Calculated properties

| compound | symmetry | method | result |
|---|---|---|---|
| TlAgI2 | I4/mcm | r2SCAN+rVV10 | unit-cell volume 529.6 Å³; number of formula units Z 4; volume per atom 33.10 Å³ |
| Sr₃Fe₄O₁₂ | No. 160 | r²SCAN | unit cell volume (hexagonal axes) 693.1 Å³; number of formula units Z 3 |